Rb$_{4}$CaCd$_{3}$F$_{12}$ (Im$\bar{3}$m) was studied in r²SCAN, where its energy above hull equals 0.0 meV/atom, its cohesive energy equals 3.91 eV/atom and its density equals 4.54 g/cm³. Within r²SCAN, FrInO2 (I-42d) (-2% uniaxial strain along [100]) is found to have a lattice constant c of 8.736 Å, a density of 7.024 g/cm³, a mean distance to the nearest neighbour of 2.315 Å, a shortest distance from O to its first shell of neighbours of 2.055 Å, a longest distance from O to its first shell of neighbours of 2.061 Å and a mean transverse strain of 0.932 %. Pd5Bi2 (Cccm) was studied in r²SCAN, where its interband ε2 (3 eV) equals 12 and its interband ε2 (5 eV) equals 6.5. SrZnWO$_{5}$ (C2/c) was studied in r²SCAN, where its lowest optical phonon at the zone centre (negative if imaginary) equals -136.2 cm⁻¹. Within r²SCAN+D3(BJ), YGaTe$_{3}$ (Cmc2$_{1}$) is found to have a lowest optical phonon at the zone centre (negative if imaginary) of 25.34 cm⁻¹. Within r²SCAN, beryl (Be$_{3}$Al$_{2}$Si$_{6}$O$_{18}$) is found to have a distance to the next valence band of 0.00 eV. Ba$_{3}$Sb$_{2}$O$_{8}$ (R$\bar{3}$m) was studied in r²SCAN, where its shear modulus equals 29.8 GPa, its Young's modulus equals 78.6 GPa, its Poisson ratio equals 0.32, its density equals 5.70 g/cm³, its hydrostatic bulk modulus equals 69.6 GPa and its universal anisotropy index equals 0.48. The (101) surface of Ti3O5 (C2/m) was studied in r²SCAN, where its surface energy equals 1.04 J/m². Within r²SCAN with HSE06 band edges, a Se vacancy (VSe) in CuZn$_{2}$InSe$_{4}$ (I$\bar{4}$2m) (in the growth that favours it most) (remark: further charges may be stable) is found to have a formation energy with Fermi level in mid gap of 2.08 eV. the interface between Cd(0001) and Sr-terminated SrVO$_{3}$(001) was studied in r²SCAN+rVV10, where its work of separation equals 0.72 J/m² and its work of adhesion (at most twice the metal's surface energy) equals 0.72 J/m². A K vacancy (VK) in KTaS$_{5}$ (P2$_{1}$/c) (site 4e at 0.35 0.64 0.93, in the growth that favours it most) was studied in r²SCAN with HSE06 band edges (remark: further charges may be stable), where its formation energy with Fermi level in mid gap equals 0.20 eV. Within r²SCAN, L10 FePd (P4/mmm) is found to have a density of 9.84 g/cm³, an energy above competing phases of 8 meV/atom, a cohesive energy of 4.50 eV/atom and a states at Fermi level of 0.61 per eV per atom.